r²SCAN gives Ti4CN2 in Cmcm a unit cell volume (28 atoms) of 296.2 Å³.
MACE-MPA-0 (machine-learned potential) gives Fe4CoPd2Cu in P4/mmm a volume of the unit cell of 103.0 Å³ and a number of formula units Z of 1.
r²SCAN predicts that GaBAs₂ in P-4m2 has a unit cell volume (Z = 1) of 71.88 Å³.
PBEsol predicts that CaLa₂Cu₂O₆ in I4/mmm has a unit cell volume (22 atoms) of 275.0 Å³.
SevenNet-l3i5 (machine-learned potential) gives BaMgHfTiO₆ in Pmmm a cell volume V (10 atoms) of 132.0 Å³.
EAM (force field) predicts that Pd₂Cu₃ in I4/mmm (remark: doubtful: it relaxed to a cell whose proportions differ from the given one's by over 8%) has a cell volume V of 134.2 Å³ and a number of formula units Z of 2.
r²SCAN gives Rh₂FeAl in Fm-3m a conventional cell volume (Z = 4) of 213.1 Å³.
r²SCAN gives Mn₆O₇ in P-1 a conventional cell volume of 141.7 Å³, a number of formula units Z of 1 and a volume per atom of 10.90 Å³.
r2SCAN+rVV10 gives TlBiTe2 in R3m a cell volume V (hexagonal axes, Z = 3) of 424.2 Å³ and a volume per atom of 35.35 Å³.
PET-OMAD-S (machine-learned potential) gives InGa₂Al₂P₅ in Imm2 a unit cell volume of 424.8 Å³ and a number of atoms in the cell of 20.
r²SCAN gives La₂Pd₄Ge₃Sb in P-4m2 a cell volume of 203.9 Å³, a number of atoms in the cell of 10 and a volume per atom of 20.39 Å³.
optB88-vdW gives Cd₂ZnSb₂ in P3m1 a volume of the conventional unit cell (5 atoms) of 130.4 Å³.
PBE predicts that PbZrO₃ (lead zirconate) in P4mm has a conventional cell volume (5 atoms) of 74.37 Å³ and a volume per atom of 14.87 Å³.
SevenNet-l3i5 (machine-learned potential) gives perovskite-type YRh₃B in Pm-3m a unit cell volume of 74.89 Å³ and a number of formula units Z of 1.
r²SCAN gives CuZnZrTe₃ in C2/m a cell volume (24 atoms) of 635.8 Å³ and a volume per atom of 26.49 Å³.
LDA gives W₃Mn in R-3m a unit cell volume (hexagonal axes) of 171.8 Å³ and a number of formula units Z of 3.